First-principles data

formula	space group	expt.	method	magnetocrystalline anisotropy per volume (positive for an easy axis) [MJ/m³]	orbital moment of the most magnetic element [μB]	Poisson's ratio (Hill average)	longitudinal speed of sound in a polycrystal [km/s]	transverse speed of sound in a polycrystal [km/s]	elastic Debye temperature [K]
MnFeCoNi	#119	MnFeCoNi (Fm-3m): Poisson's ratio 0.22 (polycrystal)	DFT-LDA	0.370	0.040	0.272	7.021	3.932	605.5